At the r²SCAN level, Cu2VO5 (space group C2/c) shows a volume of the unit cell of 823.0 Å³ and a number of formula units Z of 8.
At the r²SCAN level, austenite (iron) shows a cell volume of 48.56 Å³, a number of atoms in the cell of 4 and a volume per atom of 12.14 Å³.
At the DFT-LDA level, hexagonal B4 Nb1 Re1 (space group P-6m2, no. 187) shows a cell volume V of 109.1 Å³ and a number of atoms in the cell of 12.
At the r²SCAN level, monoclinic Bi1 Br1 Mn1 S2 (space group C2/m, no. 12) shows a unit cell volume (Z = 4) of 475.0 Å³.
At the GGA-PBEsol level, MgNbIrNi (space group F-43m) shows a unit cell volume of 233.9 Å³ and a number of atoms in the cell of 16.
At the r²SCAN+rVV10 level, orthorhombic Ag2 Sb1 Se1 Te2 (space group Cmc2_1, no. 36) shows a cell volume V (24 atoms) of 703.0 Å³ and a volume per atom of 29.29 Å³.
At the r²SCAN level, rhombohedral Co4 Si3 Zn1 (space group R3, no. 146) shows a unit cell volume (hexagonal axes) of 263.3 Å³, a number of formula units Z of 3 and a volume per atom of 10.97 Å³.
According to PBE+D3, CuGaF4 (space group Cmmm) has a unit-cell volume of 151.8 Å³ and a number of atoms in the cell of 12.
According to r²SCAN, hexagonal Ag1 Cs5 P2 (space group P6_3/mmc, no. 194) has a volume of the conventional unit cell (Z = 2) of 661.3 Å³.
According to B3LYP, orthorhombic zinc monoantimonide has a volume of the unit cell (Z = 8) of 421.0 Å³.
According to r²SCAN, trigonal La1 Li2 Na1 P2 (space group P-3m1, no. 164) has a volume of the conventional unit cell of 115.1 Å³ and a number of formula units Z of 1.
At the PBE+U level, Cr2V2O7 (space group Ima2) shows a conventional cell volume of 487.5 Å³, a number of formula units Z of 4 and a volume per atom of 11.08 Å³.